First-principles data

Formula	Space group	Method	Result
Sn$_2$InZr	#123	r2SCAN meta-GGA	states at the Fermi level per eV per atom of its element (Zr 4d) 0.97; states at the Fermi level per eV per atom of its element (In 5s) 0.046; states at the Fermi level per eV per atom of its element (In 5p) 0.27; states at the Fermi level per eV per atom of its element (Sn 5s) 0.077; states at the Fermi level per eV per atom of its element (Sn 5p) 0.29
V5Al2C3	R-3m	r2SCAN meta-GGA	states at the Fermi level per eV per atom of its element (V 3d) 0.92; states at the Fermi level per eV per atom of its element (Al 3p) 0.069; states at the Fermi level per eV per atom of its element (C 2p) 0.054